Calculated properties

* ordered Sr0.75Ca0.25Sb2 in Cm, no. 8: HSE06 excess enthalpy over a mechanical mixture of P21/m SrSb2 and P21/m CaSb2 5.100 meV/atom